Task: estimate the DFT-r2SCAN result for C replacing Ge in orthorhombic SnGeSi6 (space group Amm2) (site fraction 1/4).
Answer: substitution energy 1.94 eV

Task: estimate the DFT-PBEsol result for Re substituting for Ge in half-Heusler TiPtGe (space group F-43m) (1 in 8).
Answer: substitution energy 4.85 eV

Task: estimate the PET-OMat-S (machine-learned potential) result for Gd substituting for Hf in rock-salt HfC (space group Fm-3m) (1 in 16).
Answer: substitution energy 2.52 eV

Q: What does optPBE-vdW give for Nb replacing Zr in tetragonal LaZrSi (space group P4/nmm) (site fraction 1/8) (remark: doubtful: it includes the strain energy of another functional's geometry)?
A: The substitution energy is 0.22 eV.

Task: estimate the PET-OMAD-S (machine-learned potential) result for Ga replacing Si (next to 6 Pt and 3 Ti) in monoclinic Ti3Pt4Si4 (space group C2/m) (site fraction 1/12).
Answer: substitution energy 0.55 eV

Q: What does rSCAN give for Ag substituting for Ti in L12 TiIr3 (space group Pm-3m) (1 in 8) (remark: doubtful: it includes the strain energy of another functional's geometry)?
A: The substitution energy is 5.13 eV.

Q: What does optB88-vdW give for Sb substituting for Ge (9-fold site) in WCoGe (space group P31m) (1 in 9) (remark: doubtful: it includes the strain energy of another functional's geometry)?
A: The substitution energy is 0.95 eV.

Q: What does DFT (LDA) give for F replacing O (site 3 of 3) in orthorhombic Rb2LiAsO4 (space group Cmc21) (site fraction 1/24) (remark: doubtful: it includes the strain energy of another functional's geometry)?
A: The substitution energy is 0.37 eV.

Q: What does DFT-r2SCAN give for P replacing O (next to 1 W) in hexagonal WO3 (space group P63/mcm) (site fraction 1/18)?
A: The substitution energy is 5.73 eV.

Task: estimate the optPBE-vdW result for Si substituting for Ga (next to 1 P and 3 Sb) in InGa4P2Sb3 (space group Cm) (1 in 12) (remark: doubtful: it includes the strain energy of another functional's geometry).
Answer: substitution energy 1.22 eV

Q: What does DFT-PBEsol give for As replacing Sn (site 2 of 8) in monoclinic Sn8Ge3Si5 (space group Pm) (site fraction 1/16)?
A: The substitution energy is 0.11 eV.

Q: What does DFT-PBEsol give for Nb replacing Ta in rhombohedral Ti3TaC2N2 (space group R-3m) (site fraction 1/4)?
A: The substitution energy is 0.18 eV.